We ran DFT (PBE) on Co4NiSi10 (I4/m, #87) and found that its conventional cell volume (Z = 2) is 386.2 Å³.
We ran optB88-vdW on L12 Pt3In (Pm-3m) and found that its volume of the unit cell (4 atoms) is 67.34 Å³.
We ran DFT (r2SCAN) on ScNbZn17 (R3m) and found that its unit cell volume (hexagonal axes, 57 atoms) is 830.5 Å³.
When CsPbCO3F (P-6m2, #187) is calculated with DFT (PBEsol), the cell volume (Z = 1) is 124.2 Å³.